Simulation summary

r2SCAN run on BaSb2B4O12 [C2/c, monoclinic] finished: hole band mass in a direction inclined at 3° to [100] = 4.6 m0, b-axis hole effective mass = 4.8 m0, mh at 3° to the (001) plane normal = 13 m0
r2SCAN run on KCaBe2(BO3)2F [P-31c, trigonal] finished: ab-plane hole mass = 2.4 m0